Computed values

DFT (r2SCAN) predicts that the zirconium nitride Zr11N12 in R-3m has a volume of the conventional unit cell (hexagonal axes) of 843.9 Å³ and a number of atoms in the cell of 69.

DFT (PBEsol) predicts that TaGa3 in I4/mmm has a volume of the conventional unit cell of 123.1 Å³ and a number of atoms in the cell of 8.

hybrid DFT (HSE06) predicts that intermetallic NiAu4Cu2 in I4/mmm has a volume of the conventional unit cell (14 atoms) of 224.5 Å³ and a volume per atom of 16.04 Å³.

DFT (PBEsol) predicts that the aluminum telluride Al2Te3 in C2/c has a volume of the conventional unit cell (Z = 4) of 534.7 Å³.

DFT (PBEsol) predicts that the vanadium aluminum gallium oxide V2AlGaO6 in R3 has a volume of the conventional unit cell (hexagonal axes) of 285.7 Å³ and a number of formula units Z of 3.

DFT (r2SCAN) predicts that Ba5(BO3)3Cl in C2221 has a volume of the conventional unit cell (72 atoms) of 1238 Å³.

DFT (r2SCAN) gives MgB2GeO6 in R-3 a volume of the conventional unit cell (hexagonal axes) of 260.9 Å³, a number of atoms in the cell of 30 and a volume per atom of 8.696 Å³.

DFT (r2SCAN) gives NaHg(SO4)F in C2/c a volume of the conventional unit cell (32 atoms) of 445.4 Å³.